{"compound": "Se₂Si", "space_group": "No. 122", "method": "r2SCAN", "unit-cell volume (48 atoms) [Å³]": 2522, "volume per atom [Å³]": 52.54}
{"compound": "Mg₃S₄TeZn₂", "space_group": "No. 1", "method": "r2SCAN", "unit cell volume [Å³]": 231.4, "number of formula units Z": 1, "volume per atom [Å³]": 23.14}
{"compound": "PdAuIn2", "space_group": "Fm-3m", "method": "r2SCAN", "unit cell volume (16 atoms) [Å³]": 298.9}
{"compound": "AsGeNaTe₃", "space_group": "No. 156", "method": "r2SCAN+rVV10", "conventional cell volume [Å³]": 166.0, "number of formula units Z": 1}
{"compound": "Hf5CN4", "space_group": "R-3m", "method": "PBEsol", "cell volume (hexagonal axes, 30 atoms) [Å³]": 347.9}
{"compound": "PdRu", "space_group": "No. 164", "method": "BLYP", "cell volume [Å³]": 122.9, "number of atoms in the cell": 8, "volume per atom [Å³]": 15.36}
{"compound": "CaCd₂P₃Sr", "space_group": "No. 8", "method": "r2SCAN", "cell volume [Å³]": 658.3, "number of atoms in the cell": 28}
{"compound": "Cs₃KO₄Tl₄", "space_group": "No. 1", "method": "r2SCAN", "unit cell volume [Å³]": 332.8, "number of formula units Z": 1}
{"compound": "Au₆LiV", "space_group": "No. 123", "method": "MACE-MPA-0 (machine-learned potential)", "conventional cell volume [Å³]": 138.0, "number of formula units Z": 1}
{"compound": "Se₃Y₂", "space_group": "No. 70", "method": "PBEsol", "unit-cell volume [Å³]": 2233, "number of atoms in the cell": 80}
{"compound": "GeLa₄Li₄Si₅", "space_group": "No. 8", "method": "PET-MAD-S 1.6 (machine-learned potential)", "volume of the unit cell [Å³]": 594.7, "number of formula units Z": 2}
{"compound": "CrTa₃Zr₂", "space_group": "No. 166", "method": "LAK", "unit cell volume (hexagonal axes, Z = 3) [Å³]": 357.0}
{"compound": "BaO₆SrTi₂", "space_group": "No. 225", "method": "WC", "conventional cell volume [Å³]": 490.1, "number of atoms in the cell": 40}
{"compound": "Y3PdAg2", "space_group": "P4/mmm", "method": "HISS", "volume of the unit cell (6 atoms) [Å³]": 140.5, "volume per atom [Å³]": 23.42}
{"compound": "Fe₂NiPt", "space_group": "No. 166", "method": "PBEsol", "volume of the conventional unit cell (hexagonal axes, Z = 3) [Å³]": 148.1}
{"compound": "C₅₆La₉", "space_group": "No. 12", "method": "r2SCAN+rVV10", "volume of the conventional unit cell [Å³]": 1478, "number of atoms in the cell": 130, "volume per atom [Å³]": 11.37}